AlInAsBi (Pmm2) | DFT-LDA | unit-cell volume (4 atoms) 116.9 Å³
LaAlRu2O6 (R3) | GGA-PBEsol | unit-cell volume (hexagonal axes) 329.2 Å³ | number of formula units Z 3 | volume per atom 10.97 Å³
Ta4Nb2C5 (C2/m) | DFT-LDA | unit-cell volume (22 atoms) 256.1 Å³
MgPbS2 (P-4m2) | WC | unit-cell volume (4 atoms) 115.5 Å³
CsRbCa2P2 (P4mm) | MS0 | unit-cell volume 206.6 Å³ | number of atoms in the cell 6
SiSeH2 (P4/mmm) | rev-vdW-DF2 | unit-cell volume 55.23 Å³ | number of formula units Z 1 | volume per atom 13.81 Å³
YRhH6 (R-3m) | r2SCAN meta-GGA | unit-cell volume (hexagonal axes) 197.2 Å³ | number of formula units Z 3
IrCo2NiCu4 (P4/mmm) | GGA-PBEsol | unit-cell volume (8 atoms) 91.03 Å³